formula & symmetry & system & functional & remark & thermopower at 600 K for a doping level of 1e+18 cm⁻³ [uV/K] & thermopower at 600 K for a doping level of 1e+19 cm⁻³ [uV/K] & thermopower at 600 K for a doping level of 1e+20 cm⁻³ [uV/K] & thermopower at 600 K for a doping level of 1e+21 cm⁻³ [uV/K] \\
\hline
Ca$_{6}$Si$_{2}$O & Fm$\bar{3}$m & negative charge carriers (e⁻) & r2SCAN + spin-orbit coupling & The undoped crystal's own electrons and holes change the coefficient by 10 μV/K or more up to 10¹⁸ per cm³ at 600 K and up to 10¹⁹ at 900 K, and the second set's often at heavier doping and lower temperature too. Those values hang on the gap, and on giving electrons and holes the same relaxation time. r2SCAN usually makes a gap too narrow. HSE06 gives these bands a gap of 0.73 eV & -328 & -262 & -109 & -54 \\
double perovskite TiCa$_{2}$SiO$_{6}$ & - & holes in the valence band & HSE06 + spin-orbit coupling & - & 785 & 587 & 390 & 200 \\